Computed values

1. La$_{2}$MnAl$_{8}$ in P4/mmm, no. 123: GGA-PBEsol (remark: another spin order may be lower) magnetic moment 1.56 μB per formula unit
2. Mg$_{2}$Cd$_{3}$Te$_{5}$ in R3m, no. 160: r²SCAN magnetic moment 0.00 μB per formula unit
3. SbAs$_{2}$Se$_{2}$ in R$\bar{3}$m, no. 166: vdW-DF-cx magnetic moment 0.00 μB per formula unit
4. CaTiCd₄Sb₄ in P2/m, monoclinic: DFT-LDA (remark: another spin order may be lower) magnetic moment 1.70 μB per formula unit
5. NaRhF₆ in R3̄, rhombohedral: r²SCAN (remark: other calculations of this phase find no net moment) magnetic moment 2.0 μB per formula unit
6. YTeI in Pmmn: r²SCAN+D4 magnetic moment 0.00 μB per formula unit
7. FeCo$_{4}$Pd in P6/mmm, no. 191: DFT-LDA (remark: another spin order may be lower) magnetic moment 9.51 μB per formula unit
8. Fe$_{2}$Cu$_{3}$ in I4/mmm, no. 139: AM05 (remark: another spin order may be lower) magnetic moment 5.32 μB per formula unit